First-principles data

r²SCAN gives Pd6 S1 Se1 [No. 38] a volume of the conventional unit cell of 260.3 Å³ and a number of formula units Z of 2.

GGA-PBEsol predicts that Bi2 Ca1 Nb1 O6 [No. 146] has a volume of the conventional unit cell (hexagonal axes, 30 atoms) of 423.2 Å³ and a volume per atom of 14.11 Å³.

r²SCAN gives Cu5 Ni4 Pt4 [No. 87] a volume of the conventional unit cell (26 atoms) of 325.3 Å³ and a volume per atom of 12.51 Å³.

r²SCAN gives Mg3 Zr1 [No. 225] a volume of the conventional unit cell (16 atoms) of 346.2 Å³.

GGA-PBEsol gives RbSrTlCl6 [P312] a volume of the conventional unit cell of 310.5 Å³ and a number of atoms in the cell of 9.

GGA-PBE predicts that NaMgAs [P4/nmm] has a volume of the conventional unit cell (Z = 2) of 140.1 Å³ and a volume per atom of 23.36 Å³.

r²SCAN predicts that Ag1 In2 Na3 [No. 227] has a volume of the conventional unit cell (96 atoms) of 2547 Å³ and a volume per atom of 26.53 Å³.

SevenNet-0 (machine-learned potential) predicts that As2 Cu3 K3 [No. 166] has a volume of the conventional unit cell (hexagonal axes) of 605.0 Å³ and a number of formula units Z of 3.

r²SCAN gives Ca2 Cd1 Rh3 [No. 166] a volume of the conventional unit cell (hexagonal axes) of 340.4 Å³ and a number of atoms in the cell of 18.

r2SCAN+U predicts that B-phase vanadium dioxide has a volume of the conventional unit cell (24 atoms) of 273.1 Å³ and a volume per atom of 11.38 Å³.

HSE gives F6 Na1 Ru1 [No. 148] (remark: doubtful: it relaxed to a cell whose proportions differ from the given one's by over 8%) a volume of the conventional unit cell (hexagonal axes, 24 atoms) of 414.3 Å³.

GGA-PBEsol gives hexagonal zinc telluride [No. 186] a volume of the conventional unit cell of 111.0 Å³, a number of formula units Z of 2 and a volume per atom of 27.74 Å³.

r²SCAN gives scandium antimonide [No. 123] a volume of the conventional unit cell (Z = 1) of 47.54 Å³.

r2SCAN+rVV10 gives S2 Se1 Tl1 U1 [No. 59] a volume of the conventional unit cell of 262.0 Å³ and a number of atoms in the cell of 10.

optB88-vdW gives Ge2 Ir1 La1 Si1 [No. 107] a volume of the conventional unit cell of 199.2 Å³ and a number of formula units Z of 2.

r²SCAN gives S1 Sc4 Se3 [No. 65] a volume of the conventional unit cell of 315.7 Å³, a number of atoms in the cell of 16 and a volume per atom of 19.73 Å³.